Br6KMo (R-3m, no. 166) by PBEsol+SOC (remark: another spin order may be lower) -> magnetic moment per formula unit 0.99 μB
Ca4SbTe3 (Pm-3m, no. 221) by r²SCAN -> net magnetic moment 0.00 μB/formula unit
Ag8Cu2Mn (C2/m, no. 12) by PBEsol (remark: another spin order may be lower) -> net moment 4.09 μB/formula unit
Cr5Mn (Cmmm, no. 65) by r²SCAN -> magnetic moment 0.93 μB/formula unit
CoFePd2 (Cmmm, no. 65) by LDA (remark: another spin order may be lower) -> magnetic moment 5.55 μB/formula unit
Se6Si2SnTi (P-31c, no. 163) by r²SCAN+rVV10 -> total spin moment 0.00 μB/formula unit
BaMg4Mn2Pd4Rh3Sr (Cm, no. 8) by r²SCAN+rVV10 -> magnetic moment 0.00 μB per formula unit
Ir6MnW5 (Pmm2, no. 25) by r²SCAN -> total spin moment per formula unit 0.00 μB
manganese diselenide (MnSe2) (Pa-3, no. 205) by r²SCAN (remark: other calculations of this phase find no net moment) -> net magnetic moment 5.00 μB/formula unit
BaTe4Y2 (Pnma, no. 62) by r²SCAN -> magnetic moment per formula unit 0.00 μB
BCo2Fe (Pnma, no. 62) by PBE -> net magnetic moment 4.61 μB per formula unit
AsNdTe (Pnma, no. 62) by r²SCANh (remark: 4f moments left out) -> net magnetic moment 0.00 μB/formula unit
manganese(II) chromate (MnCrO4) (I41md, no. 109) by r²SCAN -> net moment per formula unit 5.00 μB
CsCu2S2 (I4/mmm, no. 139) by r²SCAN+rVV10 -> magnetic moment 0.00 μB per formula unit
LiCuAl (P63/mmc) by r²SCAN -> total spin moment 0.00 μB/formula unit
N4Pr6Zn (Cmcm, no. 63) by r²SCAN (remark: 4f moments left out; the magnetic order is undecided) -> net magnetic moment 0.42 μB per formula unit